Simulation summary

Task: estimate the r2SCAN result for Be3SiO5 (P21).
Answer: energy above competing phases 67 meV/atom

Task: estimate the r2SCAN result for W4Si3 (P4/nmm).
Answer: energy above competing phases 1 meV/atom, cohesive energy 6.76 eV/atom and states at Fermi level 0.17 per eV per atom

Task: estimate the HSE06 result for CaFe2O4-type magnesium aluminate.
Answer: energy above competing phases 100 meV/atom

Task: estimate the r2SCAN result for FeCoCu2Be3 (I4mm).
Answer: energy above competing phases 47 meV/atom and states at Fermi level 0.31 per eV per atom

Task: estimate the r²SCAN+U result for orthorhombic CaCu2O3 (Cmmm).
Answer: energy above competing phases 40 meV/atom

Task: estimate the r²SCAN+U result for CoFe2In3AlO10 (R3m).
Answer: energy above competing phases 35 meV/atom

Task: estimate the r²SCAN+rVV10 result for tetragonal lanthanum oxyselenide (I4/mmm).
Answer: energy above competing phases -114 meV/atom

Q: What does r²SCAN+rVV10 give for trigonal HgP2 (P-3m1) (remark: with spin-orbit coupling)?
A: The energy above competing phases is 60 meV/atom.

Task: estimate the r²SCAN+U result for rhombohedral nickel sesquioxide (R-3).
Answer: energy above competing phases 41 meV/atom

Q: What does r²SCAN+U give for tetragonal Ni3MoO6 (P4/nmm)?
A: The energy above competing phases is 289 meV/atom.

Task: estimate the r2SCAN result for tetragonal Sr2RuNbO6 (I4_122).
Answer: energy above competing phases 23 meV/atom and states at Fermi level 0.16 per eV per atom

Q: What does r²SCAN+rVV10 give for orthorhombic ZrNb5InSb (Pmm2)?
A: The energy above competing phases is 92 meV/atom and the states at Fermi level is 1.24 per eV per atom.

Q: What does r²SCAN+rVV10 give for tetragonal gallium(III) telluride (P4_2/mnm)?
A: The energy above competing phases is 32 meV/atom.

Q: What does r²SCAN+rVV10 give for hexagonal KTaSe2 (P6_3/mmc) (remark: with spin-orbit coupling)?
A: The energy above competing phases is 55 meV/atom.

Task: estimate the r2SCAN result for monoclinic Nb3V2Ge (C2).
Answer: energy above competing phases 28 meV/atom and states at Fermi level 0.86 per eV per atom